Within HSE06, the (101) facet of Co3PdNi2 (space group P4/mmm) (9.8 Å film) is found to have an average DOS within approximately ±0.2 eV of the Fermi level of 0.282 states/eV per atom, a spin polarisation near the Fermi level of -20.39 % and a maximum local spin moment of 2.219 μ_B.
HfSn2Te6 (space group P-3m1) was studied in r²SCAN+D3(BJ), where its wavenumber of the lowest-lying optical phonon at the Brillouin zone centre (negative if imaginary) equals 14.42 1/cm.
Within PBEsol, La2Ni2GeSi (space group P-6m2) is found to have a wavenumber of the lowest-lying optical phonon at the Brillouin zone centre (negative if imaginary) of 76.40 1/cm.
Sc3IrIn3Si2 (space group P-62m) was studied in r2SCAN, where its In 5p electron count per atom (filled states) equals 2.3, its In 5p-band center vs. E_F (occupied states) equals -4.10 eV, its Si 3p electron count per atom (filled states) equals 3.2 and its Si 3p-band center vs. E_F (occupied states) equals -3.37 eV.
Within r2SCAN, Ti4NbRu5 (space group P4/mmm) is found to have a Fermi-level density of states of 0.35 per eV per atom.
A S-on-As substitution (SAs) in LaAs2 (space group Cc) (site 4a at 0.2 0.38 0.1, in the growth that favours it most) was studied in r²SCAN with HSE06 band edges (remark: further charges may be stable), where its formation energy in the +1 charge state with the Fermi level at the valence band maximum equals -0.01 eV and its formation energy in the 0 charge state with the Fermi level at the valence band maximum equals 1.03 eV.
HfPdNi2Si4 (space group Pm) (+2.4% uniaxial strain along [001]) was studied in LDA, where its average DOS within approximately ±0.2 eV of the Fermi level equals 0.434 states/eV per atom.
Within r2SCAN, Ce3Os (space group Pnma) is found to have a Fermi-level density of states of 1.74 per eV per atom.
Within HSE06+SOC, n-type conduction in CsV3O8 (space group P21/m) is found to have a S at carrier concentration 1e+18 cm⁻³ and T = 900 K of -730 uV/K, a S at carrier concentration 1e+19 cm⁻³ and T = 900 K of -531 uV/K, a S at carrier concentration 1e+20 cm⁻³ and T = 900 K of -333 uV/K and a S at carrier concentration 1e+21 cm⁻³ and T = 900 K of -136 uV/K.
Within HSE06, Cu2ZrTe2Se (space group C2/m) is found to have an atomic volume of 24.4 Å^3/atom.
Within r2SCAN, CrRh2Se4 (space group C2/m) is found to have a modulus of elasticity in shear of 40.0 GPa, a tensile modulus of 102 GPa, a Poisson's ratio σ of 0.28, a ρ_calc of 7.06 g/cm3, a bulk modulus −V(∂P/∂V) of 73.9 GPa and a universal anisotropy factor A_U of 0.49.
NaTl3Np2Te6 (space group C2/m) was studied in r²SCAN+rVV10, where its average Bader volume of Na equals 10.2 Å3, its average Bader volume of Tl equals 32.1 Å3, its average Bader volume of Np equals 22.6 Å3 and its average Bader volume of Te equals 44.0 Å3.
TlSnVCl6 (space group P312) was studied in HSE06, where its computed bandgap equals 1.74 eV.
Within r2SCAN, LaPdZnGe2 (space group I-4m2) (-1% biaxial strain in the (110) plane) is found to have a wavenumber of the lowest-lying optical phonon at the Brillouin zone centre (negative if imaginary) of 29.44 1/cm.
Within r2SCAN, Y2Cu7In3 (space group P2/m) is found to have an unscreened plasma frequency of 4.87 eV, an rms band velocity at the Fermi level of 6.07 ×10⁵ m/s, a ρ_0λ product of 13.5 ×10⁻¹⁶ Ω m², a plasma frequency along the direction where it is lowest of 4.29 eV, a ħω_p (max) of 5.58 eV and a product of resistivity and electron mean free path along the most favourable axis of 10.2 ×10⁻¹⁶ Ω m².
Within r2SCAN, orthorhombic perovskite BiInO3 (space group Pna21) is found to have an average linear TEC at T = 100 K of 6.4 ×10⁻⁶ K⁻¹, an average linear TEC at T = 200 K of 8.7 ×10⁻⁶ K⁻¹, an average linear TEC at room temperature of 9.7 ×10⁻⁶ K⁻¹, an average linear TEC at T = 400 K of 10.1 ×10⁻⁶ K⁻¹, an average linear TEC at T = 500 K of 10.3 ×10⁻⁶ K⁻¹ and an average linear TEC at T = 700 K of 10.5 ×10⁻⁶ K⁻¹.
Within HSE06, migration of the Ar interstitial in zincblende GaSb (neutral) is found to have a ΔE_m for 3D migration of 1.31 eV.
The (11-20) facet of ZnReF6 (space group R-3) (7.8 Å film) was studied in r2SCAN, where its average nearest-neighbor distance equals 1.954 Å, its separation of the film's two opposite outermost atomic planes equals 7.429 Å and its minimum interatomic distance equals 1.892 Å.
Within r2SCAN, MgAg4 (space group C2/m) is found to have an elastic tensor component C11 of 148 GPa, an elastic tensor component C12 of 57.3 GPa, an elastic tensor component C13 of 66.8 GPa, an elastic tensor component C22 of 121 GPa, an elastic tensor component C23 of 78.9 GPa and an elastic tensor component C33 of 127 GPa.
Within r²SCAN+rVV10 with HSE06 band edges, Fm-3m Cs2PbCl6(100) on I4/mmm Ca4Sb2O(001) is found to have a VBO (film − the substrate) of -2.13 eV and a CBO (film − the substrate) of -1.07 eV.
Pnma IrGe(001) on Pmc21 AlGaN2(100) [wurtzite (11-20)] was studied in r²SCAN+rVV10 with HSE06 band edges (remark: this method failed a lab check: a barrier's change between two metals on one substrate), where its Schottky barrier to the conduction band equals 2.04 eV and its Schottky barrier to the valence band equals 2.35 eV.
A single Pb ↔ Sn site swap in PbSnTe2 (space group R3m) (charge: 0) was studied in r²SCAN+rVV10, where its antisite pair formation energy (nearby sites) equals 0.04 eV.
Within r2SCAN, LaPt3Ge2 (space group P63/mmc) is found to have a R(450 nm) of 43 %, a R(550 nm) of 49 %, a R(633 nm) of 53 % and a R(650 nm) of 54 %.
the a-Sr0.8Ge0.2O1.2/4H-SiC heterojunction was studied in dielectric-dependent PBE0 (remark: a learned potential made the glass), where its computed E_g of the dielectric equals 4.746 eV.